barium manganese oxide Ba2Mn2O5 in Pbam | r2SCAN+U | mass-specific isochoric heat capacity at 298 K: 0.402 J/g·K
Ba3Ca2Si2N6 in C2/c | r²SCAN | mass-specific isochoric heat capacity at 298 K: 0.394 J/g·K
ordered Mg0.75Zn0.25Te in P-43m | r2SCAN+rVV10 | mass-specific isochoric heat capacity at 298 K: 0.290 J/g·K
barium bismuth gallium oxide BaBi2Ga2O7 in C2 | r²SCAN | mass-specific isochoric heat capacity at 298 K: 0.297 J/g·K
H2SeO4 in P212121 | r2SCAN+rVV10 | mass-specific isochoric heat capacity at 298 K: 0.682 J/g·K